Calculated properties

| crystal | space group | method | lowest optical phonon frequency at Γ (imaginary shown as negative) [cm-1] |
|---|---|---|---|
| ZnCu₂Sc₃ | P4/mmm | DFT-PBEsol | 103.6 |